First-principles data

| Compound | Space group | Case | Method | Remark | Result |
|---|---|---|---|---|---|
| orthorhombic MgB2C2 | Cmce | vanadium on the Mg site, Wyckoff 8d, x = 0.15, y = 0, z = 0 | r²SCAN with HSE06 band edges | - | unpaired electron count at charge +2 1; unpaired electron count at charge +1 2; unpaired electron count at charge 0 3; unpaired electron count at charge -1 2 |
| tetragonal BeCd3S4 | I-42m | N on the S site (N_{S}) | r²SCAN with HSE06 band edges | - | unpaired electron count at charge +2 1; unpaired electron count at charge +1 0.00; unpaired electron count at charge -1 0.00 |
| orthorhombic ZnDy2S4 | Pnma | Zn vacancy (V_{Zn}) | r²SCAN with HSE06 band edges | - | unpaired electron count at charge +4 0.00; unpaired electron count at charge +3 1; unpaired electron count at charge +2 0.00; unpaired electron count at charge -1 1; unpaired electron count at charge -2 0.00 |
| orthorhombic VCu2RbS4 | Ama2 | Mn on the Cu site (Mn_{Cu}), Wyck. 4b, frac. coords. 0.25 0.4 0.25 | r²SCAN with HSE06 band edges | - | unpaired electron count at charge +1 5; unpaired electron count at charge 0 4; unpaired electron count at charge -1 3 |
| triclinic C20H44Li2N4 | P-1 | Li vacancy (V_{Li}) | r²SCAN+rVV10 with HSE06 band edges | - | unpaired electron count at charge 0 1; unpaired electron count at charge -1 0.00 |
| Zn2SnO4 | Cmmm | Al on Sn's site | r²SCAN with HSE06 band edges | - | unpaired electron count at charge 0 1; unpaired electron count at charge -1 0.00 |
| monoclinic MgTi2O10P2 | P21/c | Al on the Ti site (Al_{Ti}) | r²SCAN with HSE06 band edges | - | unpaired electron count at charge +2 1; unpaired electron count at charge +1 0.00; unpaired electron count at charge 0 1; unpaired electron count at charge -1 0.00 |
| M'-type yttrium tantalate | - | Cl on the O site (Cl_{O}), 4g site at (0.25, 0.08, 0.6) | r²SCAN with HSE06 band edges | - | unpaired electron count at charge +1 0.00; unpaired electron count at charge 0 1; unpaired electron count at charge -1 0.00 |
| triclinic antimony thiophosphate | P-1 | Te on the Sb site (Te_{Sb}), crystallographic site 2i, (x, y, z) = (0.14, 0.98, 0.34) | r²SCAN+rVV10 with HSE06 band edges | - | unpaired electron count at charge +1 0.00; unpaired electron count at charge 0 1; unpaired electron count at charge -1 0.00 |
| Zn2Sn2AsP3 | C2 | Zn vacancy | r²SCAN with HSE06 band edges | - | unpaired electron count at charge +2 0.00; unpaired electron count at charge +1 1; unpaired electron count at charge 0 0.00; unpaired electron count at charge -2 0.00 |
| monoclinic beryllium diphosphide | C2/c | O on the P site (O_{P}), crystallographic site 8f, atomic coordinates (0.17, 0.06, 0.92) | r²SCAN with HSE06 band edges | further charges may be stable | unpaired electron count at charge 0 1; unpaired electron count at charge -1 0.00 |
| hexagonal Ba3BO3P | P63/mmc | Si on the B site (Si_{B}) | r²SCAN with HSE06 band edges | - | unpaired electron count at charge +1 0.00; unpaired electron count at charge 0 1; unpaired electron count at charge -1 0.00 |
| orthorhombic MgCaB14 | Imma | Al on the B site (Al_{B}), 16j, frac. coords. 0.16 0.06 0.84 | r²SCAN with HSE06 band edges | - | unpaired electron count at charge +1 1; unpaired electron count at charge 0 0.00 |
| cubic yttrium oxide | - | Mg on the Y site (Mg_{Y}), Wyckoff 24d, x = 0.28, y = 0, z = 0.25 | r²SCAN with HSE06 band edges | further charges may be stable | unpaired electron count at charge +1 0.00; unpaired electron count at charge 0 1; unpaired electron count at charge -1 0.00 |
| trigonal cesium nitrite | P3121 | H interstitial defect (H_{i}) | r²SCAN with HSE06 band edges | - | unpaired electron count at charge +1 0.00; unpaired electron count at charge 0 1; unpaired electron count at charge -1 0.00 |
| sulvanite Cu3NbS4 | P-43m | Mg on Cu's site | r²SCAN with HSE06 band edges | - | unpaired electron count at charge +1 0.00; unpaired electron count at charge 0 1 |